DFT results

crystal & space group & theory & result \\
\hline
AgGaSiSe$_{4}$ & No. 82 & r²SCAN+rVV10 shifted to the HSE06 gap & refractive index at 589 nm (E ⊥ c) 2.78; n$_{c}$(589 nm) 2.71 \\
Bi(HSeO$_{3}$)(SeO$_{3}$) & No. 9 & r²SCAN+rVV10 shifted to the HSE06 gap & refractive index n for 589 nm light polarised at 9° to the c axis 1.97; b-axis refractive index at 589 nm 1.97; refractive index nearly perpendicular to (100) at a wavelength of 589 nm 2.10 \\
Sr4BiSe2I & P2/m & r²SCAN+rVV10 shifted to the HSE06 gap & b-axis refractive index at 589 nm 2.73; real part of the refractive index at 589 nm with the electric field 44° off the a axis 2.73; refractive index n for 589 nm light polarised at 25° to the c axis 3.02 \\
LiAg$_{2}$VO$_{4}$ & No. 82 & r²SCAN shifted to the HSE06 gap & refractive index at 589 nm (E ⊥ c) 2.22; n$_{c}$(589 nm) 2.15 \\
FeTiRuO6 & P-31c & r²SCAN+U shifted to the HSE06 gap & refractive index at 589 nm (E ⊥ c) 3.21; n$_{c}$(589 nm) 3.07 \\
Au$_{2}$F$_{5}$ & No. 15 & r²SCAN shifted to the HSE06 gap & refractive index nearly perpendicular to (100) at a wavelength of 589 nm 0.34; refractive index n for 589 nm light polarised at 3° to the c axis 2.04; b-axis refractive index at 589 nm 2.13 \\
Nd$_{3}$CoGaS$_{7}$ & No. 173 & r²SCAN shifted to the HSE06 gap & refractive index at 589 nm (E ⊥ c) 2.64; n$_{c}$(589 nm) 2.94 \\
BaSr$_{2}$Sb$_{2}$ & No. 164 & r²SCAN+rVV10 shifted to the HSE06 gap & refractive index at 589 nm (E ⊥ c) 3.43; n$_{c}$(589 nm) 3.35 \\
C$_{8}$H$_{16}$CuN$_{8}$Ni & No. 2 & r²SCAN+rVV10 shifted to the HSE06 gap & refractive index n for 589 nm light polarised at 46° to the c axis 1.61; refractive index for 589 nm light polarised at an angle of 23° to the b-axis 1.71; refractive index n for 589 nm light polarised at 45° to the c axis 1.76 \\
Mn$_{5}$CrO$_{8}$ & No. 12 & r²SCAN+U shifted to the HSE06 gap & refractive index nearly perpendicular to (100) at a wavelength of 589 nm 2.05; refractive index n for 589 nm light polarised at 8° to the c axis 2.37; b-axis refractive index at 589 nm 2.37 \\
CaAg5F8 & I-4 & r²SCAN shifted to the HSE06 gap & refractive index at 589 nm (E ⊥ c) 1.74; n$_{c}$(589 nm) 1.59 \\
Ti2NiPtSn2 & Pm & r²SCAN shifted to the HSE06 gap & n$_{c}$(589 nm) 5.43; b-axis refractive index at 589 nm 5.80; n(589 nm) for E ⊥ bc 5.94 \\
BiP$_{3}$O$_{9}$ & No. 14 & r²SCAN shifted to the HSE06 gap + spin-orbit coupling & real part of the refractive index at 589 nm with the electric field 9° off the a axis 1.76; b-axis refractive index at 589 nm 1.77; RI at 589 nm (close to the ab-plane normal) 1.78 \\
NaCrVSe4 & Pm & r²SCAN shifted to the HSE06 gap & refractive index n for 589 nm light polarised at 8° to the c axis 2.68; b-axis refractive index at 589 nm 2.98; refractive index nearly perpendicular to (100) at a wavelength of 589 nm 3.32 \\
LaWB$_{4}$ & No. 55 & r²SCAN shifted to the HSE06 gap & index of refraction along a at a wavelength of 589 nm 3.93; b-axis refractive index at 589 nm 4.28; n$_{c}$(589 nm) 3.93 \\
NaMnIBr$_{2}$ & No. 11 & r²SCAN+U+rVV10 shifted to the HSE06 gap & real part of the refractive index at 589 nm with the electric field 4° off the a axis 1.91; RI at 589 nm (close to the ab-plane normal) 1.95; b-axis refractive index at 589 nm 1.97 \\